Calculated properties

r²SCAN gives trigonal CdIn6Ba2 (P-3m1, no. 164) a theoretical electronic band gap of 0.00 eV.

r²SCAN gives BaHfGe2O7 (C2) (at 300 K) a median heat-carrier speed in the most thermally conductive direction of 2.3 km s⁻¹ and a median τ of heat-carrying phonons along the κ_max direction of 6.9 ps.